First-principles data

tetragonal lanthanum zinc gallium silicide La<sub>2</sub>Zn<sub>4</sub>Ga<sub>3</sub>Si (No. 115) | r²SCAN | zz component of the La electric-field-gradient tensor in its principal axis system: 4.65 ×10²¹ V/m² | La quadrupolar asymmetry parameter η<sub>Q</sub>: 0.42 | La NQCC (absolute value): 23.2 MHz | highest La NQR frequency: 4.88 MHz | zz component of the Si electric-field-gradient tensor in its principal axis system: -3.75 ×10²¹ V/m² | Si quadrupolar asymmetry parameter η<sub>Q</sub>: 0.00